[DFT-HSE06] monoclinic ScSn3C3N (Pm), lattice fixed to that of GaSn3C3N: calculated electronic band gap = 2.41 eV
[DFT-r2SCAN] orthorhombic AgAu3Al2 (Amm2): average volume per atom = 16.5 Å^3/atom
[DFT-HSE06] monoclinic K2Au2PaTe4 (C2/m): calculated electronic band gap = 1.36 eV
[r2SCAN+U+rVV10] tetragonal Tl3Mn2Cl7 (I4/mmm): electron effective mass in the ab plane = 0.43 m_e
[DFT-HSE06] pseudowollastonite-type strontium germanate (C2/c), O 1s core level: binding energy relative to the valence band maximum = 526.90 eV
[r2SCAN+D3(BJ)] scandium(III) selenide, sheet, parallel-stacked bilayer with Se directly above non-interfacial Se: calculated electronic band gap = 1.73 eV
[DFT-r2SCAN] hexagonal ZnMoN2 (P6_3/mmc): E_f = -0.42 eV atom⁻¹
[r2SCAN+U] monoclinic NaMoO(PO4) (C2/c): spacing between the uppermost valence band and the next one of like spin = 0.00 eV
[DFT-r2SCAN] rhombohedral YCuAu4Zn2 (R-3m): electric field gradient asymmetry η at the yttrium nucleus = 0.00, Vzz(Cu) = 0.77 ×10²¹ V/m², electric field gradient asymmetry η at the copper nucleus = 0.00, absolute value of eQV_zz/h at the copper nucleus = 4.08 MHz, highest NQR transition frequency for Cu = 2.04 MHz
[r2SCAN+rVV10] Rb2ScPuTe4 (P2/m): energy above the hull (EAH) = 12 meV atom⁻¹, cohesive energy Ec = 3.90 eV atom⁻¹, density = 5.57 g/cc, heat of formation with spin-orbit effects included = -1.435 eV atom⁻¹
[DFT-r2SCAN] rhombohedral Ce2Co15Al2 (R-3m): compression modulus = 153 GPa
[DFT-r2SCAN] orthorhombic NbRuB (Pmma), (001)-oriented surface: E_surf = 3.13 J m-2